Computed values

Formula	Space group	Functional	Result
Sc3BiO	Pm-3m	GGA-PBEsol	unit cell volume 88.02 Å³; number of atoms in the cell 5; volume per atom 17.60 Å³
In3NiAl3Ge2	P-62m	r²SCAN	unit cell volume 168.1 Å³; number of formula units Z 1
Sc3LuS6	C2/m, no. 12	r²SCAN	unit cell volume (20 atoms) 437.6 Å³
PSnF7	P-1, no. 2	rVV10	unit cell volume 226.8 Å³; number of formula units Z 2; volume per atom 12.60 Å³
AuAsO4	I-4	HSE	unit cell volume 166.3 Å³; number of formula units Z 2
Tm8Te	P-62m, no. 189	r²SCAN	unit cell volume 265.4 Å³; number of formula units Z 1
Lu4Se3S	Pm-3m, no. 221	HSE	unit cell volume 172.2 Å³; number of atoms in the cell 8
FeTl3I2F4	P4/mmm, no. 123	r²SCAN	unit cell volume 237.4 Å³; number of formula units Z 1
TiSi3Ge4	P-43m, no. 215	revTPSS	unit cell volume 180.6 Å³; number of atoms in the cell 8; volume per atom 22.57 Å³
Sc2TeS	R3m, no. 160	PET-OMAD-S (machine-learned potential)	unit cell volume (hexagonal axes) 245.1 Å³; number of formula units Z 3; volume per atom 20.42 Å³
CaMg2Zn9	C2/m	r²SCAN+D4	unit cell volume (Z = 2) 390.9 Å³
RuI3 (ruthenium(III) iodide)	P-31m, no. 162	rVV10	unit cell volume (Z = 2) 263.3 Å³; volume per atom 32.91 Å³